Computed values

PuSb₄O₁₂ (#204) by r2SCAN meta-GGA -> electron effective mass 3.50 m_0
3R-molybdenum diselenide (#160), +2% strain along the [0001] axis, no transverse cell relaxation by LDA (VWN) -> electron effective mass 0.58 m_0 [experiment: MoSe2 (P63/mmc): electron mass 0.8 m_e (monolayer)]